DFT results

r2SCAN shifted to the HSE06 gap gives RuSrTeO₆ (P312) a refractive index at 589 nm (across c) of 2.79 and a refractive index at 589 nm (along c) of 1.95.
MACE-MPA-0 (machine-learned potential) gives Al₆Ag₅ (Immm) (remark: doubtful: it relaxed to a cell whose proportions differ from the given one's by over 8%) a volume of 17 Å³/atom.
r2SCAN+rVV10 with HSE06 band edges predicts that a cubic ScPd₃ (110)/cubic Li₂Te (111) stack (remark: this method failed a lab check: a barrier's change between two metals on one substrate) has an electron barrier of 1.43 eV and a hole barrier of 1.49 eV.
r2SCAN and r2SCAN+rVV10 gives AlInZnTe₄ (I4̄) a largest Pockels coefficient of 5.43 pm/V, a largest n3r of 124 pm/V and a largest n3r over the permittivity along the field of 11.6 pm/V.